Calculated properties

Q: What does PBE+U give for Li2Gd2SiGe [Pmmn]?
A: The magnetic moment per formula unit is 0.00 μB.

Q: What does DFT (PBEsol) give for C14 ZrMn2 [P63/mmc, #194] (remark: other calculations of this phase find no net moment)?
A: The total spin moment is 0.97 μB/formula unit.

Task: estimate the LDA+U result for tetragonal PbVO3.
Answer: net magnetic moment 0.00 μB per formula unit

Q: What does DFT (r2SCAN) give for triclinic Ca5SnSi2O8I4 [P1, #1]?
A: The total magnetic moment is 0.00 μB per formula unit.

Q: What does r²SCAN+U give for monoclinic RbNa7Co2O6 [C2/m, #12]?
A: The magnetic moment is 0.00 μB per formula unit.

Q: What does DFT (r2SCAN) give for Ni2CuBe3 [P6/mmm]?
A: The net moment m per formula unit is 0.00 μB.

Q: What does DFT (r2SCAN) give for monoclinic wolframite scandium orthoniobate?
A: The total magnetic moment is 0.00 μB/formula unit.

Task: estimate the DFT (r2SCAN) result for tetragonal TiPt6Ga [P4/mmm, #123].
Answer: total magnetization 0.00 μB per formula unit

Q: What does r²SCAN+U give for cubic TlPuO3 [Fd-3m, #227]?
A: The total magnetic moment is 3.0 μB per formula unit.

Task: estimate the r²SCAN+rVV10 result for CsCl-type calcium monotelluride.
Answer: total spin moment 0.00 μB/formula unit

Q: What does DFT (PBE) give for HfTa4VO3 [Pmn21]?
A: The net moment per formula unit is 0.00 μB.

Task: estimate the DFT (r2SCAN) result for monoclinic AgScZr2O6 [P2/m, #10].
Answer: magnetic moment 0.00 μB per formula unit

Task: estimate the DFT (r2SCAN) result for EuCO3 [P21/m] (remark: the magnetic order is undecided).
Answer: magnetic moment per formula unit 7.0 μB

Task: estimate the r²SCAN+rVV10 result for rhombohedral Ba3As2Se6 [R3c, #161].
Answer: magnetic moment per formula unit 0.00 μB

Q: What does DFT (r2SCAN) give for orthorhombic CsBrF [Pmma, #51]?
A: The net magnetic moment is 0.00 μB per formula unit.

Q: What does r²SCAN+rVV10 give for cubic CsBrCl2 (cesium bromodichloride) [Pa-3, #205]?
A: The net moment is 0.00 μB/formula unit.